Calculated properties

According to r²SCAN+rVV10, NaBr(100) on top of Ge(100) has a work of separation of 0.363 J/m², a shortest distance across of 3.08 Å and an interface dipole of -1.03 eV.
At the r²SCAN+rVV10 level, Fm-3m MgO(100) on Pca21 PtGeSe(010) shows a work of separation of 0.431 J/m², a shortest distance across of 2.91 Å and an interface dipole of -0.300 eV.